First-principles data

Formula & Space group & System & Method & Remark & Result \\
\hline
BeNi & Pm-3m & - & PBE & doubtful: the average over energy may be far from the value at the Fermi level itself, and can even change the other way & electronic density of states near the Fermi level (within about 0.4 eV) 0.396 states/eV per atom \\
hexagonal antiperovskite NaBa$_{3}$N & - & - & r2SCAN & - & electronic density of states near the Fermi level (within about 0.4 eV) 0.708 states/eV per atom \\
CaHg & R$\bar{3}$m, #166 & - & PBEsol & - & electronic density of states near the Fermi level (within about 0.4 eV) 0.595 states/eV per atom \\
Ti$_{5}$RuAl$_{10}$ & P4mm, #99 & Hf$_\text{Ti}$ (site 3 of 5), 10% Hf substitution & r2SCAN & - & electronic density of states near the Fermi level (within about 0.4 eV) 0.479 states/eV per atom \\
IrRhAl$_{2}$ & P4/mmm, #123 & - & r2SCAN & doubtful & electronic density of states near the Fermi level (within about 0.4 eV) 0.252 states/eV per atom \\
ordered Sn$_{0.25}$Si$_{0.25}$Ge$_{0.5}$ & P6$_{3}$mc, #186 & Nb$_\text{Sn}$, (0001) biaxial strain ε$_{∥}$ = +0.8% (ordered-cell indexing), 25% Nb & LDA (VWN) & - & electronic density of states near the Fermi level (within about 0.4 eV) 0.277 states/eV per atom \\
PtCoAl$_{4}$ & I422, #97 & - & LDA & - & electronic density of states near the Fermi level (within about 0.4 eV) 0.527 states/eV per atom \\
ordered W$_{0.5}$Mo$_{0.5}$Si$_{2}$ & Cmmm, #65 & - & PBEsol & - & electronic density of states near the Fermi level (within about 0.4 eV) 0.125 states/eV per atom \\
ZnSiSb2 & R3m & Sn substituting for Si, 1 in 13 & PBE & - & electronic density of states near the Fermi level (within about 0.4 eV) 0.217 states/eV per atom \\
SrCuP & P6$_{3}$/mmc, #194 & neutral Cu$_\text{P}$, simulation box of 24 atoms & PBE & doubtful & electronic density of states near the Fermi level (within about 0.4 eV) 0.237 states/eV per atom \\
TiIn$_{3}$N$_{4}$ & Pm$\bar{3}$m, #221 & - & LDA & - & electronic density of states near the Fermi level (within about 0.4 eV) 0.345 states/eV per atom; spin polarization P close to the Fermi level 33.57 %; Hill shear modulus 92.77 GPa; aggregate Young's modulus Y (VRH) 241.3 GPa; largest on-site spin moment 0.434 μ_B; Poisson's ratio (Voigt–Reuss–Hill average) 0.300 \\
AlB2-type NbB$_{2}$ & - & - & r2SCAN & - & electronic density of states near the Fermi level (within about 0.4 eV) 0.322 states/eV per atom \\